First-principles data

glassy (Ta₂O₅)₀.₄₁₈(HfO₂)₀.₂₅₅(ZrO₂)₀.₂₅₅(SiO₂)₀.₀₇₁; r2SCAN+rVV10 (remark: a learned potential made the glass; this method failed its lab check; its conductivities tend to be low); Allen–Feldman κ at 600 K 0.870 W/m-K